Calculated properties

## Yb4Ni6Al23 (C2/m)
r2SCAN meta-GGA results
mean Bader charge on ytterbium atoms: 1.25 e
mean Bader charge on nickel atoms: -3.79 e
mean Bader charge on aluminum atoms: 0.77 e

## MgPt2Sc3 (P4/mmm)
r2SCAN meta-GGA results
wavelength at the reflectance minimum: 400 nm
reflectance at the local minimum of the reflection spectrum: 27 %

## Nb2Rh6B (Fm-3m)
r2SCAN meta-GGA results
partial DOS of Nb 4d states at EF per eV and Nb atom: 0.24
partial DOS of Rh 4d states at EF per eV and Rh atom: 0.70
partial DOS of B 2p states at EF per eV and B atom: 0.060

## BaPt2CuZn4 (R-3m)
r2SCAN meta-GGA results
magnitude of e²qQ/h at the Cu site: 9.11 MHz
maximum copper nuclear quadrupole resonance (NQR) frequency: 4.55 MHz

## NSiVW (Pmm2)
r2SCAN meta-GGA results
calculated density: 9.472 g/cm3
mean nearest-neighbour distance: 2.203 Å
lattice parameter along the a axis: 2.739 Å
b: 2.866 Å
lattice constant c: 6.183 Å
average V-site bond length (2 nearest neighbors): 2.062 Å

## C3SiZr4 (P63/mmc), point defect Si_i
r2SCAN meta-GGA results
remark: with the framework broken
E_bind (single Si interstitial): 0.20 eV

## F6MgMn4O4 (P1)
r2SCAN+U results
bandgap pressure coefficient αP: 0.5 meV/GPa
theoretical change in band gap per unit volumetric strain: -0.05 eV
relative change in magnetic moment per unit volumetric strain, (dM/M)/(dV/V): 0.16
K: 90.8 GPa

## (111)-oriented AgCu4Tb surface (F-43m)
the study of adsorption in HSE06 (starting from r2SCAN's structures) results
energy of sulfur adsorption with the Heyd–Scuseria–Ernzerhof (HSE06) functional: -2.786 eV